First-principles data

## TiNb3Sn2B2 [P3m1]
DFT-r2SCAN results
permittivity at 633 nm (ε1): 9.3
permittivity at 633 nm (ε2): 16

## Nd4Ni3O8 [I4/mmm], (101) surface, ending in half a plane of O over Nd, O, Nd, O and NiO, from the bulk band edges
r2SCAN+U results
remark: 4f levels left out
surface electron affinity: 2.58 eV